Computed values

r2SCAN+U run on Sr2MnSn2O8 [C2/m] finished: magnetization M = 0.00 μB per atom
LAK run on calcium manganese antimonide CaMnSb2 [P4/nmm, No. 129] finished: magnetization M = 0.00 μB per atom